Calculated properties

We ran SevenNet-0 (machine-learned potential) on CdPtSe2 [P-3m1] and found that its volume of the conventional unit cell (Z = 1) is 107.5 Å³ and its volume per atom is 26.87 Å³.
When Pb2TeS [P4/mmm] is calculated with GGA-PBEsol, the volume of the conventional unit cell is 119.7 Å³ and the number of formula units Z is 1.